First-principles data

We ran GGA-PBEsol on the (112̄0) Na₆SbBi surface (P6̄m2) (5.4-Å-thick slab) and found that its surface energy σ is 0.30 J/m2.

We ran GGA-PBEsol on the (112̄0) Cu₂GaInO₄ surface (P3̄m1) (6.3-Å-thick slab) and found that its surface energy σ is 0.79 J/m2.

When the (001) Li surface (Fm3̄m) (6.5-Å-thick slab) is calculated with LDA (remark: doubtful: it includes the strain energy of another functional's geometry), the surface energy σ is 0.59 J/m2.

When the (011̄2) LiYCu₂P₂ surface (P3̄m1) is calculated with r²SCAN, the surface energy σ is 0.83 J/m2.

When the (11-20) surface of rhombohedral Al4C3 (R-3m) (8.3 Å film) is calculated with SevenNet-l3i5 (machine-learned potential), the surface energy σ is 1.78 J/m2.

We ran GGA-PBE on the (210) rutile RuO₂ surface and found that its surface energy σ is 1.32 J/m2.

When the (101̄) CdTeO₄ surface (P2₁/c) is calculated with r2SCAN+rVV10, the surface energy σ is 1.33 J/m2.

We ran r2SCAN+rVV10 on the (211) LiMgAs surface (F4̄3m) and found that its surface energy σ is 1.04 J/m2.